First-principles data

r²SCAN + spin-orbit coupling gives NaCuSe (P4/nmm) (remark: The undoped crystal's own electrons and holes change the coefficient by 10 μV/K or more up to 10¹⁸ per cm³ at 600 K and up to 10¹⁹ at 900 K, and the second set's often at heavier doping and lower temperature too. Those values, of which some even have their sign reversed, hang on the gap, and on giving electrons and holes the same relaxation time. r2SCAN usually makes a gap too narrow. HSE06 gives these bands a gap of 1.16 eV) an intrinsic S_aa(300 K) of -579 μV K⁻¹, an intrinsic S_aa(600 K) of -273 μV K⁻¹, an intrinsic S_aa(900 K) of -174 μV K⁻¹, a thermopower S (undoped, c direction, 300 K) of -842 μV K⁻¹, a thermopower S (undoped, c direction, 600 K) of -450 μV K⁻¹ and a thermopower S (undoped, c direction, 900 K) of -321 μV K⁻¹.
r²SCAN + spin-orbit coupling gives RuAl₂ (#139) (remark: The undoped crystal's own electrons and holes change the coefficient by 10 μV/K or more up to 10¹⁹ per cm³ at 300 K, up to 10²⁰ at 600 K and up to 10²⁰ at 900 K, and the second set's often at heavier doping and lower temperature too. Those values hang on the overlap, and on giving electrons and holes the same relaxation time. HSE06 gives these bands a gap of 0.45 eV) an intrinsic S_aa(300 K) of 20 μV K⁻¹, an intrinsic S_aa(600 K) of 33 μV K⁻¹, an intrinsic S_aa(900 K) of 48 μV K⁻¹, a thermopower S (undoped, c direction, 300 K) of 66 μV K⁻¹, a thermopower S (undoped, c direction, 600 K) of 73 μV K⁻¹ and a thermopower S (undoped, c direction, 900 K) of 81 μV K⁻¹.
r²SCAN + spin-orbit coupling gives LiLa4CuO8 (Cmmm) (remark: The undoped crystal's own electrons and holes change the coefficient by 10 μV/K or more up to 10¹⁹ per cm³ at 900 K, and the second set's often at heavier doping and lower temperature too. Those values hang on the gap, and on giving electrons and holes the same relaxation time. r2SCAN usually makes a gap too narrow. HSE06 gives these bands a gap of 2.64 eV) an intrinsic S at 600 K of 43 μV K⁻¹ and an intrinsic S at 900 K of -72 μV K⁻¹.
r²SCAN + spin-orbit coupling predicts that In₃AsSe₃ (#8) (remark: The undoped crystal's own electrons and holes change the coefficient by 10 μV/K or more up to 10¹⁸ per cm³ at 600 K and up to 10¹⁹ at 900 K, and the second set's often at heavier doping and lower temperature too. Those values, of which some even have their sign reversed, hang on the gap, and on giving electrons and holes the same relaxation time. r2SCAN usually makes a gap too narrow. HSE06 gives these bands a gap of 0.91 eV) has an intrinsic S at room temperature of -559 μV K⁻¹, an intrinsic S at 600 K of -273 μV K⁻¹ and an intrinsic S at 900 K of -190 μV K⁻¹.
r²SCAN + spin-orbit coupling predicts that TaRhSi (#62) (remark: The undoped crystal's own electrons and holes change the coefficient by 10 μV/K or more up to 10²¹ per cm³ at 300 K, up to 10²¹ at 600 K and up to 10²¹ at 900 K, and the second set's often at heavier doping and lower temperature too. Those values hang on the overlap, and on giving electrons and holes the same relaxation time. HSE06 gives these bands no gap) has an intrinsic S at room temperature of 12 μV K⁻¹, an intrinsic S at 600 K of 8 μV K⁻¹ and an intrinsic S at 900 K of 1 μV K⁻¹.
r²SCAN + spin-orbit coupling predicts that AgCu2NbSe4 (P-42m) has an intrinsic S_aa(900 K) of 25 μV K⁻¹ and a thermopower S (undoped, c direction, 900 K) of 389 μV K⁻¹.
r²SCAN + spin-orbit coupling predicts that LiSr₂Ge₃ (#69) (remark: The undoped crystal's own electrons and holes change the coefficient by 10 μV/K or more up to 10²⁰ per cm³ at 300 K, up to 10²¹ at 600 K and up to 10²¹ at 900 K, and the second set's often at heavier doping and lower temperature too. Those values, of which some even have their sign reversed, hang on the overlap, and on giving electrons and holes the same relaxation time. r2SCAN can close a real gap. HSE06 gives these bands no gap) has an intrinsic S_aa(300 K) of 2 μV K⁻¹, an intrinsic S_aa(600 K) of -9 μV K⁻¹, an intrinsic S_aa(900 K) of -21 μV K⁻¹, an intrinsic S_bb(300 K) of 13 μV K⁻¹, an intrinsic S_bb(600 K) of 30 μV K⁻¹ and an intrinsic S_bb(900 K) of 40 μV K⁻¹.
r²SCAN + spin-orbit coupling predicts that tin sesquisulfide (#11) (remark: The undoped crystal's own electrons and holes change the coefficient by 10 μV/K or more up to 10¹⁸ per cm³ at 600 K and up to 10¹⁹ at 900 K, and the second set's often at heavier doping and lower temperature too. Those values, of which some even have their sign reversed, hang on the gap, and on giving electrons and holes the same relaxation time. r2SCAN usually makes a gap too narrow. HSE06 gives these bands a gap of 0.95 eV) has an intrinsic S at 900 K of -80 μV K⁻¹.
r²SCAN + spin-orbit coupling gives YCuZnAs₂ (#156) (remark: The undoped crystal's own electrons and holes change the coefficient by 10 μV/K or more up to 10¹⁸ per cm³ at 300 K, up to 10¹⁹ at 600 K and up to 10²⁰ at 900 K, and the second set's often at heavier doping and lower temperature too. Those values hang on the gap, and on giving electrons and holes the same relaxation time. r2SCAN usually makes a gap too narrow. HSE06 gives these bands a gap of 0.37 eV) an intrinsic S_aa(300 K) of 81 μV K⁻¹, an intrinsic S_aa(600 K) of 18 μV K⁻¹, an intrinsic S_aa(900 K) of -9 μV K⁻¹, a thermopower S (undoped, c direction, 300 K) of -134 μV K⁻¹, a thermopower S (undoped, c direction, 600 K) of -24 μV K⁻¹ and a thermopower S (undoped, c direction, 900 K) of 50 μV K⁻¹.
HSE06 predicts that Ga7Te10 (R32) has an intrinsic S_aa(900 K) of -371 μV K⁻¹ and a thermopower S (undoped, c direction, 900 K) of -516 μV K⁻¹.
HSE06 + spin-orbit coupling gives In₇AlP₈ (#216) an intrinsic S at 900 K of -546 μV K⁻¹.
HSE06 + spin-orbit coupling predicts that SrBiO3 (C2/m) has a Seebeck coefficient along the maximum-conductivity direction at zero doping and T = 600 K of -401 μV K⁻¹, a Seebeck coefficient along the maximum-conductivity direction at zero doping and T = 900 K of -275 μV K⁻¹, a S (undoped, second-best conducting axis, 600 K) of 10 μV K⁻¹, a S (undoped, second-best conducting axis, 900 K) of -8 μV K⁻¹, a thermopower S at 600 K (undoped, direction of third-highest electrical conductivity) of -554 μV K⁻¹ and a thermopower S at 900 K (undoped, direction of third-highest electrical conductivity) of -352 μV K⁻¹.